{"compound": "YCu2Ga3", "space_group": "No. 191", "method": "r²SCAN", "unit cell volume [Å³]": 96.78, "number of atoms in the cell": 6}
{"compound": "Co4NiCu3", "space_group": "No. 166", "method": "r²SCAN", "unit cell volume (hexagonal axes, 24 atoms) [Å³]": 264.8, "volume per atom [Å³]": 11.03}
{"compound": "Y5Ti3N8", "space_group": "No. 166", "method": "PBEsol", "unit cell volume (hexagonal axes, Z = 3) [Å³]": 583.5}
{"compound": "Nb2O5", "space_group": "No. 65", "method": "PBE", "unit cell volume (14 atoms) [Å³]": 196.7}
{"compound": "Y2Ni2Sn", "space_group": "No. 71", "method": "r²SCAN+rVV10", "unit cell volume [Å³]": 196.1, "number of atoms in the cell": 10}
{"compound": "tetragonal PbTiO3", "space_group": "P4mm", "method": "PBE", "remark": "doubtful: it relaxed to a cell whose proportions differ from the given one's by over 8%", "unit cell volume (5 atoms) [Å³]": 70.28}
{"compound": "TlAgS", "space_group": "No. 129", "method": "HSE06", "unit cell volume [Å³]": 148.0, "number of atoms in the cell": 6}
{"compound": "LaIr2SiAs", "space_group": "No. 107", "method": "PET-OMAD-S (machine-learned potential)", "unit cell volume [Å³]": 176.6, "number of atoms in the cell": 10}
{"compound": "TiZrCu", "space_group": "No. 107", "method": "r²SCAN", "unit cell volume (Z = 2) [Å³]": 103.3, "volume per atom [Å³]": 17.21}
{"compound": "In2Hf2O7", "space_group": "No. 12", "method": "r²SCAN", "unit cell volume [Å³]": 330.2, "number of atoms in the cell": 22}
{"compound": "SrInAlS4", "space_group": "Cmcm", "method": "r²SCAN+rVV10", "unit cell volume (Z = 4) [Å³]": 721.8}
{"compound": "HfNb", "space_group": "No. 11", "method": "TPSS", "unit cell volume (4 atoms) [Å³]": 78.97}